With DFT-r2SCAN, we obtain for Ag3SbS3 (#19) a unit cell volume of 664.4 Å³ and a number of atoms in the cell of 28. Calculations on Ta5W (Cmmm) with rev-vdW-DF2 yield a unit cell volume (12 atoms) of 210.8 Å³. Calculations on Na3SbCo2O6 (C2/m) with DFT-r2SCAN yield a unit cell volume of 261.3 Å³, a number of formula units Z of 2 and a volume per atom of 10.89 Å³. With DFT-r2SCAN, we obtain for Sc4PdGa3 (#123) a unit cell volume (Z = 1) of 147.8 Å³. Calculations on Hg4CdTeSe4 (I-4m2) with r2SCAN+rVV10 yield a unit cell volume of 600.0 Å³ and a number of formula units Z of 2. With DFT-r2SCAN, we obtain for SrMg5TeSe5 (#1) a unit cell volume (Z = 1) of 278.2 Å³ and a volume per atom of 23.19 Å³. Calculations on MnNiPdS6 (#149) with rVV10 (remark: not the ground state; doubtful: it relaxed to a cell whose proportions differ from the given one's by over 8%) yield a unit cell volume (Z = 1) of 158.4 Å³. With r2SCAN+rVV10, we obtain for Cs2KSb2Br9 (P-3m1) a unit cell volume (Z = 1) of 506.0 Å³ and a volume per atom of 36.14 Å³. Calculations on L21 LuAu2In with DFT-HSE06 yield a unit cell volume (16 atoms) of 326.8 Å³ and a volume per atom of 20.42 Å³. With r2SCAN+rVV10, we obtain for Y2Te3 (Fddd) a unit cell volume (Z = 16) of 2769 Å³. With r2SCAN+U, we obtain for Mg2MoO4 (#227) a unit cell volume of 621.0 Å³ and a number of atoms in the cell of 56. Calculations on Rb3Y2H8 (#139) with DFT-PBE yield a unit cell volume of 456.6 Å³ and a number of atoms in the cell of 26.